DFT results

When the Cu$_{Au}$ defect (next to 6 Ga and 3 Zn) in intermetallic AuZnGa (space group #157) (sublattice concentration 1/9) is calculated with r²SCAN, the substitution energy is 0.22 eV.
When Sb substituting for Mo (site 1 of 3) in WMo3S4Se4 (space group P3m1) (1 in 9) is calculated with PBE+D3(BJ), the substitution energy is 4.74 eV.
We ran optB88-vdW on Si substituting for N in Ge3N4 (space group I-43d) (1 in 16) (remark: doubtful: it includes the strain energy of another functional's geometry) and found that its substitution energy is 3.04 eV.
We ran r²SCAN on the N$_{B}$ defect in Mo$_3$B (molybdenum boride) (space group #63) (sublattice concentration 1/6) and found that its substitution energy is 1.16 eV.
We ran WC on the S$_{N}$ defect (next to 1 Ge and 2 Si) in ordered Ge$_{1.5}$Si$_{1.5}$N$_4$ (space group #174) (sublattice concentration 1/24) (remark: doubtful: it includes the strain energy of another functional's geometry) and found that its substitution energy is 3.91 eV.
When the Pb$_{Li}$ defect in Nowotny–Juza lithium zinc phosphide (sublattice concentration 1/16) is calculated with PET-OMat-S (machine-learned potential), the substitution energy is 3.95 eV.
We ran r2SCAN+rVV10 on vanadium on the W site in hexagonal tungsten silicide (sublattice concentration 1/9) (remark: doubtful) and found that its substitution energy is -0.95 eV.
When the Sn$_{Bi}$ defect in lithium hexafluorobismuthate (space group #148) (sublattice concentration 1/4) is calculated with GGA-PBE, the substitution energy is -0.11 eV.
We ran GGA-PBEsol on Al substituting for Si in Mg2HfSiAs4 (space group I-4) (1 in 4) and found that its substitution energy is 0.34 eV.
When the La$_{Mg}$ defect (site 2 of 2) in Mg$_2$CdZnO$_4$ (magnesium cadmium zinc oxide) (space group #8) (sublattice concentration 1/8) is calculated with r²SCAN (remark: doubtful: it includes the strain energy of another functional's geometry), the substitution energy is -0.41 eV.
We ran GGA-PBE on the Ag$_{Ge}$ defect in Fe$_2$GeO$_4$ (space group #227) (sublattice concentration 1/4) (remark: doubtful) and found that its substitution energy is 2.43 eV.
We ran SevenNet-l3i5 (machine-learned potential) on S substituting for Se (3-fold site) in Chevrel-phase Mo6InSe8 (space group R-3) (1 in 16) and found that its substitution energy is -0.38 eV.